Computed values

SnYZr (P4/nmm, no. 129), (001) face by DFT (r2SCAN) -> adsorption energy of O by r2SCAN -1.08 eV
Nb3GaC2 (P63/mmc), (10-10) surface by DFT (r2SCAN) -> adsorption energy of O by r2SCAN -1.66 eV
kravtsovite (Ag2PdS), (110) face, slab: large by DFT (r2SCAN) -> adsorption energy of O by r2SCAN 2.11 eV, adsorption energy of OH by r2SCAN 0.34 eV, adsorption energy of O less that of OH by r2SCAN 1.77 eV